- AuAg₂Pt₂Ba (Cccm, no. 66): PBEsol volume 20.3 Å³/atom
- AlWV₄ (Cmmm, no. 65): r2SCAN states at the Fermi level per eV per atom of its element (V 3d) 1.06, states at the Fermi level per eV per atom of its element (W 5d) 0.36, states at the Fermi level per eV per atom of its element (Al 3p) 0.19
- VInTe₃ (P2₁/m, no. 11): r2SCAN+rVV10 computed least direct gap 0.72 eV
- SrScP₂O₈ (C2/m, no. 12): r2SCAN mean Bader charge (Sr) 1.72 e, mean Bader charge (Sc) 2.21 e, mean Bader charge (P) 3.89 e, mean Bader charge (O) -1.46 e
- W₂CrO₆ (P3, no. 143): r2SCAN+U energy above hull 40 meV/atom, density 8.74 g/cm³
- C₁₀H₁₇N₃O₅S (P2₁, no. 4): r2SCAN+rVV10 energy above hull 177 meV/atom, cohesive energy 4.51 eV/atom, density 1.55 g/cm³
- Pt₂RhGe₄ (R-3m, no. 166): r2SCAN wavelength (dip in reflectance) 580 nm, reflectance (dip in reflectance) 46 %
- Rh₄MgY₃ (R-3m, no. 166): r2SCAN superconducting temperature at other mu star (0.10) 0.00 K, superconducting temperature at other mu star (0.16) 0.00 K